Simulation summary

We ran r2SCAN+rVV10 on triclinic C$_{13}$H$_{6}$S$_{12}$ [P-1] and found that its electron effective mass for density of states calculations is 3.4 m_e, its effective density of states for electrons at T = 300 K is 1.6e+20 cm^-3, its gap to the next-higher conduction band is 0.07 eV, its effective mass of holes is 1.6 m_e, its effective hole mass for density of states calculations is 1.6 m_e and its effective valence band density of states (300 K) is 5e+19 cm^-3. When monoclinic KPb$_{2}$BiCl$_{8}$ [P2/m] is calculated with r2SCAN+rVV10, the electron effective mass for density of states calculations is 1.7 m_e, the effective density of states for electrons at T = 300 K is 5.4e+19 cm^-3, the gap to the next-higher conduction band is 0.04 eV, the effective mass of holes is 1.0 m_e, the effective hole mass for density of states calculations is 0.98 m_e and the effective valence band density of states (300 K) is 2.4e+19 cm^-3. We ran r2SCAN on rhombohedral Sc$_{2}$(SeO$_{3}$)$_{3}$·3H$_{2}$O [R3c] and found that its electron effective mass for density of states calculations is 9.7 m_e, its effective density of states for electrons at T = 300 K is 7.5e+20 cm^-3, its gap to the next-higher conduction band is 0.00 eV, its effective mass of holes is 13 m_e, its effective hole mass for density of states calculations is 16 m_e and its effective valence band density of states (300 K) is 1.5e+21 cm^-3. When trigonal Rb$_{3}$Sc(BO$_{3}$)$_{2}$ [P-3m1] is calculated with r2SCAN, the electron effective mass for density of states calculations is 0.63 m_e, the effective density of states for electrons at T = 300 K is 1.2e+19 cm^-3, the gap to the next-higher conduction band is 1.07 eV, the effective mass of holes is 1.9 m_e, the effective hole mass for density of states calculations is 3.6 m_e and the effective valence band density of states (300 K) is 1.7e+20 cm^-3. We ran r2SCAN+rVV10 on monoclinic C$_{10}$H$_{16}$Cl$_{5}$Cu$_{3}$N$_{4}$Se$_{2}$ [C2/c] and found that its electron effective mass for density of states calculations is 5.1 m_e, its effective density of states for electrons at T = 300 K is 2.9e+20 cm^-3, its gap to the next-higher conduction band is 0.13 eV, its effective mass of holes is 2.7 m_e, its effective hole mass for density of states calculations is 6.4 m_e and its effective valence band density of states (300 K) is 4e+20 cm^-3. When orthorhombic FrCuInF$_{6}$ [Imma] is calculated with r2SCAN, the electron effective mass for density of states calculations is 8.3 m_e, the effective density of states for electrons at T = 300 K is 6e+20 cm^-3, the separation between the lowest conduction band and the next one of the same spin is 1.99 eV, the effective mass of holes is 17 m_e, the effective hole mass for density of states calculations is 10 m_e and the effective valence band density of states (300 K) is 7.9e+20 cm^-3. When triclinic Rb$_{2}$MnGeI$_{6}$ [P1] is calculated with r2SCAN+U+rVV10, the electron effective mass for density of states calculations is 0.91 m_e, the effective density of states for electrons at T = 300 K is 2.2e+19 cm^-3, the separation between the lowest conduction band and the next one of the same spin is 0.38 eV, the effective mass of holes is 3.5 m_e, the effective hole mass for density of states calculations is 4.1 m_e and the effective valence band density of states (300 K) is 2.1e+20 cm^-3. When Ag2GaScSe4 [I-4, No. 82] is calculated with r2SCAN+rVV10, the electron effective mass for density of states calculations is 1.0 m_e, the effective density of states for electrons at T = 300 K is 2.6e+19 cm^-3, the gap to the next-higher conduction band is 0.62 eV, the effective mass of holes is 3.3 m_e, the effective hole mass for density of states calculations is 6.9 m_e and the effective valence band density of states (300 K) is 4.5e+20 cm^-3. We ran r2SCAN on Ce4S10U [I4/m, No. 87] and found that its electron effective mass for density of states calculations is 16 m_e, its effective density of states for electrons at T = 300 K is 1.6e+21 cm^-3, its separation between the lowest conduction band and the next one of the same spin is 0.00 eV, its opposite-spin CB edge relative to the overall CB minimum is 0.13 eV, its effective mass of holes is 2.7 m_e and its effective hole mass for density of states calculations is 2.3 m_e. When Mn2O(PO4) [P-1] is calculated with r2SCAN+U, the electron effective mass for density of states calculations is 6.3 m_e, the effective density of states for electrons at T = 300 K is 3.9e+20 cm^-3, the separation between the lowest conduction band and the next one of the same spin is 0.09 eV, the effective mass of holes is 9.8 m_e, the effective hole mass for density of states calculations is 9.6 m_e and the effective valence band density of states (300 K) is 7.5e+20 cm^-3. When triclinic C$_{20}$H$_{28}$N$_{6}$O$_{6}$S$_{2}$ [P-1] is calculated with r2SCAN+rVV10, the electron effective mass for density of states calculations is 11 m_e, the effective density of states for electrons at T = 300 K is 8.5e+20 cm^-3, the gap to the next-higher conduction band is 0.54 eV, the effective mass of holes is 11 m_e, the effective hole mass for density of states calculations is 7.4 m_e and the effective valence band density of states (300 K) is 5e+20 cm^-3. When trigonal RbInSnF$_{6}$ [P312] is calculated with r2SCAN, the electron effective mass for density of states calculations is 1.1 m_e, the effective density of states for electrons at T = 300 K is 2.7e+19 cm^-3, the gap to the next-higher conduction band is 1.13 eV, the effective mass of holes is 5.3 m_e, the effective hole mass for density of states calculations is 11 m_e and the effective valence band density of states (300 K) is 9.2e+20 cm^-3. When Ca5Au2N4 [P4/ncc] is calculated with r2SCAN, the electron effective mass for density of states calculations is 1.5 m_e, the effective density of states for electrons at T = 300 K is 4.8e+19 cm^-3, the gap to the next-higher conduction band is 0.00 eV, the effective mass of holes is 4.4 m_e, the effective hole mass for density of states calculations is 14 m_e and the effective valence band density of states (300 K) is 1.4e+21 cm^-3. We ran r2SCAN+rVV10 on orthorhombic Na$_{2}$ZnBr$_{4}$ [Pnma] and found that its electron effective mass for density of states calculations is 0.38 m_e, its effective density of states for electrons at T = 300 K is 5.9e+18 cm^-3, its gap to the next-higher conduction band is 0.62 eV, its effective mass of holes is 2.7 m_e, its effective hole mass for density of states calculations is 3.2 m_e and its effective valence band density of states (300 K) is 1.5e+20 cm^-3. We ran r2SCAN+rVV10 on monoclinic K$_{3}$Cu$_{3}$Ta$_{2}$Se$_{8}$ [C2/c] and found that its electron effective mass for density of states calculations is 4.1 m_e, its effective density of states for electrons at T = 300 K is 2.1e+20 cm^-3, its gap to the next-higher conduction band is 0.00 eV, its effective mass of holes is 2.4 m_e, its effective hole mass for density of states calculations is 4.5 m_e and its effective valence band density of states (300 K) is 2.4e+20 cm^-3. We ran r2SCAN+U on tavorite LiMn(PO$_{4}$)(OH) and found that its electron effective mass for density of states calculations is 3.2 m_e, its effective density of states for electrons at T = 300 K is 1.4e+20 cm^-3, its separation between the lowest conduction band and the next one of the same spin is 1.14 eV, its effective mass of holes is 6.6 m_e, its effective hole mass for density of states calculations is 8.7 m_e and its effective valence band density of states (300 K) is 6.4e+20 cm^-3. We ran r2SCAN+rVV10 on rhombohedral CsSmSe$_{2}$ [R-3m] and found that its electron effective mass for density of states calculations is 1.2 m_e, its effective density of states for electrons at T = 300 K is 3.3e+19 cm^-3, its gap to the next-higher conduction band is 2.14 eV, its effective mass of holes is 0.75 m_e, its effective hole mass for density of states calculations is 1.5 m_e and its effective valence band density of states (300 K) is 4.7e+19 cm^-3. When tetragonal Ra$_{2}$LaAmO$_{6}$ [I4/m] is calculated with r2SCAN, the electron effective mass for density of states calculations is 15 m_e, the effective density of states for electrons at T = 300 K is 1.4e+21 cm^-3, the separation between the lowest conduction band and the next one of the same spin is 0.00 eV, the effective mass of holes is 10 m_e, the effective hole mass for density of states calculations is 13 m_e and the effective valence band density of states (300 K) is 1.2e+21 cm^-3. We ran r2SCAN+U on rhombohedral Mg$_{2}$TaVO$_{6}$ [R3] and found that its electron effective mass for density of states calculations is 16 m_e, its effective density of states for electrons at T = 300 K is 1.6e+21 cm^-3, its separation between the lowest conduction band and the next one of the same spin is 0.77 eV, its effective mass of holes is 12 m_e, its effective hole mass for density of states calculations is 11 m_e and its effective valence band density of states (300 K) is 8.6e+20 cm^-3. We ran r2SCAN on cubic Li$_{6}$CaBr$_{8}$ [Fm-3m] and found that its electron effective mass for density of states calculations is 0.37 m_e, its effective density of states for electrons at T = 300 K is 5.5e+18 cm^-3, its gap to the next-higher conduction band is 0.33 eV, its effective mass of holes is 1.8 m_e, its effective hole mass for density of states calculations is 5.8 m_e and its effective valence band density of states (300 K) is 3.5e+20 cm^-3. When rhombohedral Gd$_{6}$MoO$_{12}$ [R-3] is calculated with r2SCAN, the electron effective mass for density of states calculations is 13 m_e, the effective density of states for electrons at T = 300 K is 1.2e+21 cm^-3, the separation between the lowest conduction band and the next one of the same spin is 0.04 eV, the effective mass of holes is 5.7 m_e, the effective hole mass for density of states calculations is 15 m_e and the effective valence band density of states (300 K) is 1.5e+21 cm^-3. When orthorhombic BaYAgSe$_{2}$S [Cmcm] is calculated with r2SCAN+rVV10, the electron effective mass for density of states calculations is 0.66 m_e, the effective density of states for electrons at T = 300 K is 1.3e+19 cm^-3, the gap to the next-higher conduction band is 0.36 eV, the effective mass of holes is 0.68 m_e, the effective hole mass for density of states calculations is 0.72 m_e and the effective valence band density of states (300 K) is 1.5e+19 cm^-3. When rhombohedral GeNb$_{3}$(PO$_{4}$)$_{6}$ [R3] is calculated with r2SCAN, the electron effective mass for density of states calculations is 4.5 m_e, the effective density of states for electrons at T = 300 K is 2.4e+20 cm^-3, the separation between the lowest conduction band and the next one of the same spin is 0.05 eV, the opposite-spin CB edge relative to the overall CB minimum is 0.20 eV, the effective mass of holes is 8.2 m_e and the effective hole mass for density of states calculations is 6.2 m_e. We ran r2SCAN+rVV10 on Rb2SnAs2 [Ibam] and found that its electron effective mass for density of states calculations is 0.23 m_e, its effective density of states for electrons at T = 300 K is 2.8e+18 cm^-3, its gap to the next-higher conduction band is 0.63 eV, its effective mass of holes is 1.3 m_e, its effective hole mass for density of states calculations is 1.4 m_e and its effective valence band density of states (300 K) is 4.3e+19 cm^-3.